| Compound | Symmetry | Functional | Result |
|---|---|---|---|
| gold indium tin selenide (AuInSnSe3) | Cmcm | r2SCAN+rVV10 | elastic modulus c11 78.2 GPa; elastic modulus c12 26.8 GPa; elastic modulus c13 35.7 GPa; elastic modulus c22 48.3 GPa; elastic modulus c23 36.9 GPa; elastic modulus c33 145 GPa |
| Sr2LaInTe4 | P2/m | r2SCAN+rVV10 | elastic modulus c11 61.7 GPa; elastic modulus c12 16.8 GPa; elastic modulus c13 29.3 GPa; elastic modulus c22 63.0 GPa; elastic modulus c23 27.7 GPa; elastic modulus c33 57.0 GPa |
| Y-Rh-Ag compound YRh4Ag | F-43m | r²SCAN | elastic modulus c11 239 GPa; elastic modulus c12 143 GPa; elastic modulus c44 73.9 GPa |
| Sc3SiTe2 | C2/m | r²SCAN | elastic modulus c11 127 GPa; elastic modulus c12 36.4 GPa; elastic modulus c13 46.3 GPa; elastic modulus c22 128 GPa; elastic modulus c23 46.0 GPa; elastic modulus c33 116 GPa |
| La5Ir2Zn5 | C2/m | r²SCAN | elastic modulus c46 6.1 GPa |
| Zn-Ga compound Zn7Ga3 | C2/m | r²SCAN | elastic modulus c46 -2.8 GPa |
| MnGa2Te3S | P1 | r2SCAN+rVV10 | elastic modulus c11 51.6 GPa; elastic modulus c12 24.7 GPa; elastic modulus c13 30.3 GPa; elastic modulus c22 51.5 GPa; elastic modulus c23 29.9 GPa; elastic modulus c33 52.7 GPa |
| Sr6Co5O15 | C2 | r2SCAN+U | elastic modulus c11 231 GPa; elastic modulus c12 58.4 GPa; elastic modulus c13 97.6 GPa; elastic modulus c22 185 GPa; elastic modulus c23 66.7 GPa; elastic modulus c33 179 GPa |
| Sc6Ir5 | Immm | r²SCAN | elastic modulus c44 55.2 GPa; elastic modulus c55 67.1 GPa; elastic modulus c66 57.8 GPa |
| barium palladium germanide (BaPdGe2) | Pmmn | r²SCAN | elastic modulus c11 112 GPa; elastic modulus c12 67.1 GPa; elastic modulus c13 18.2 GPa; elastic modulus c22 97.0 GPa; elastic modulus c23 35.5 GPa; elastic modulus c33 89.8 GPa |
| CaZnAl | Pnma | r²SCAN | elastic modulus c44 57.3 GPa; elastic modulus c55 32.7 GPa; elastic modulus c66 31.2 GPa |
| silver magnesium zinc fluoride (AgMgZnF6) | C2/c | r²SCAN | elastic modulus c44 32.3 GPa; elastic modulus c55 29.4 GPa; elastic modulus c66 32.5 GPa; elastic modulus c15 11.8 GPa; elastic modulus c25 -1.3 GPa; elastic modulus c35 9.4 GPa |
| SiO2 | Cmcm | r²SCAN | elastic modulus c44 60.1 GPa; elastic modulus c55 30.2 GPa; elastic modulus c66 65.4 GPa |
| Sr3SeS2 | Immm | r2SCAN+rVV10 | elastic modulus c11 94.8 GPa; elastic modulus c12 17.1 GPa; elastic modulus c13 42.9 GPa; elastic modulus c22 120 GPa; elastic modulus c23 17.0 GPa; elastic modulus c33 94.8 GPa |
| Ca-Cu-Zn-Ga compound CaCuZnGa2 | I-4m2 | r²SCAN | elastic modulus c11 123 GPa; elastic modulus c12 27.6 GPa; elastic modulus c13 59.3 GPa; elastic modulus c33 112 GPa; elastic modulus c44 25.1 GPa; elastic modulus c66 25.0 GPa |
| MnFe(PO4)2 | Pmn2_1 | r2SCAN+U | elastic modulus c11 164 GPa; elastic modulus c12 -8.8 GPa; elastic modulus c13 -2.6 GPa; elastic modulus c22 149 GPa; elastic modulus c23 35.7 GPa; elastic modulus c33 116 GPa |